Compound, Space group, Functional, Remark, Result
orthorhombic intermetallic NbMo5, Cmmm, DFT-LDA, -, volume of the conventional unit cell (12 atoms) 184.2 Å³
orthorhombic cesium copper fluoride CsCu2F3, Immm, PET-MAD-S 1.6 (machine-learned potential), doubtful: it relaxed to a cell whose proportions differ from the given one's by over 8%, volume of the conventional unit cell 198.9 Å³; number of atoms in the cell 12
monoclinic hafnium zirconium oxide Hf3ZrO8, P2_1, DFT (PBEsol), -, volume of the conventional unit cell 273.5 Å³; number of formula units Z 2
hexagonal indium tantalum selenide InTaSe2, P-6m2, r2SCAN meta-GGA, -, volume of the conventional unit cell (4 atoms) 95.48 Å³
B2 HgLa, -, PET-MAD-S 1.6 (machine-learned potential), -, volume of the conventional unit cell 59.33 Å³; number of atoms in the cell 2
Sc2S3, Fddd, r2SCAN meta-GGA, -, volume of the conventional unit cell 1708 Å³; number of formula units Z 16; volume per atom 21.35 Å³
hexagonal intermetallic Pd3Cu2In, P-6m2, r²SCAN+SOC, -, volume of the conventional unit cell (6 atoms) 90.63 Å³; volume per atom 15.11 Å³
hexagonal intermetallic TbAl2, P6/mmm, r2SCAN meta-GGA, -, volume of the conventional unit cell (3 atoms) 63.00 Å³